First-principles data

Q: What does DFT (PBEsol) give for Fe3Zn (space group #221)?
A: The volume of the unit cell is 45.71 Å³ and the number of atoms in the cell is 4.

Q: What does r2SCAN meta-GGA give for Li2HfZrRh2Ge2 (space group #115)?
A: The unit cell volume is 119.5 Å³ and the number of formula units Z is 1.

Q: What does r2SCAN meta-GGA give for Sr3Ga2O6 (space group I4/mmm)?
A: The unit cell volume (Z = 2) is 299.9 Å³ and the volume per atom is 13.63 Å³.

Task: estimate the GFN1-xTB (tight binding) result for NbW3S8 (space group #25).
Answer: conventional cell volume (12 atoms) 202.6 Å³ and volume per atom 16.88 Å³

Q: What does r2SCAN meta-GGA give for V2ReOs2Al (space group #164)?
A: The conventional cell volume is 163.1 Å³ and the number of atoms in the cell is 12.

Task: estimate the r2SCAN meta-GGA result for NaMgAlH6 (space group #102).
Answer: conventional cell volume (Z = 2) 181.3 Å³ and volume per atom 10.07 Å³

Q: What does PET-OMat-S (machine-learned potential) give for In5GaNAs5 (space group #8)?
A: The unit cell volume (Z = 2) is 623.6 Å³.

Task: estimate the DFT (PBEsol) result for VWRh10 (space group #44).
Answer: volume of the conventional unit cell 325.5 Å³, number of atoms in the cell 24 and volume per atom 13.56 Å³

Task: estimate the r2SCAN meta-GGA result for Cr5B2As (space group #140).
Answer: unit cell volume (32 atoms) 350.4 Å³

Task: estimate the TM result for La2RhGa (space group #123).
Answer: unit cell volume (4 atoms) 95.85 Å³

Q: What does r2SCAN+rVV10 give for CuAu-ordered GaAlAs2 (space group P-4m2)?
A: The unit-cell volume is 90.48 Å³ and the number of formula units Z is 1.

Task: estimate the PET-MAD-S 1.6 (machine-learned potential) result for Ti2CN (space group #166).
Answer: conventional cell volume (hexagonal axes) 118.4 Å³ and number of atoms in the cell 12

Task: estimate the MACE-MPA-0 (machine-learned potential) result for LaEr2Tl (space group #123).
Answer: conventional cell volume 122.0 Å³ and number of atoms in the cell 4

Task: estimate the MACE-MPA-0 (machine-learned potential) result for FeWP2 (space group P63/mmc).
Answer: conventional cell volume 103.9 Å³ and number of atoms in the cell 8

Task: estimate the r2SCAN+rVV10 result for BiPtS3 (space group #129).
Answer: volume of the unit cell 194.5 Å³ and number of formula units Z 2

Q: What does r2SCAN+rVV10 give for Sr5N2Se2 (space group #12)?
A: The cell volume V is 469.3 Å³, the number of formula units Z is 2 and the volume per atom is 26.07 Å³.

Q: What does r2SCAN meta-GGA give for CsNaHg2F6 (space group #26)?
A: The conventional cell volume is 344.6 Å³, the number of formula units Z is 2 and the volume per atom is 17.23 Å³.

Task: estimate the PET-MAD-S 1.6 (machine-learned potential) result for Cu2TlSe2 (space group I4/mmm).
Answer: volume of the conventional unit cell 212.3 Å³ and number of formula units Z 2

Q: What does DFT-LDA give for V3Te2 (space group #139)?
A: The unit cell volume is 186.1 Å³, the number of atoms in the cell is 10 and the volume per atom is 18.61 Å³.

Q: What does r2SCAN meta-GGA give for Ba2Ti2SiO8 (space group #7)?
A: The unit-cell volume (26 atoms) is 407.4 Å³.

Q: What does PET-OMat-S (machine-learned potential) give for Cd4In2AsPN8 (space group #6)?
A: The volume of the conventional unit cell is 230.2 Å³ and the number of formula units Z is 1.

Q: What does PET-MAD-S 1.6 (machine-learned potential) give for LiZn (space group R-3m)?
A: The unit cell volume (hexagonal axes, 6 atoms) is 86.42 Å³ and the volume per atom is 14.40 Å³.

Q: What does r2SCAN meta-GGA give for IrPd2Ag (space group #166)?
A: The unit cell volume (hexagonal axes, Z = 3) is 181.8 Å³ and the volume per atom is 15.15 Å³.

Q: What does r2SCAN+D4 give for cadmium sulfide (space group #194)?
A: The unit cell volume (4 atoms) is 95.56 Å³ and the volume per atom is 23.89 Å³.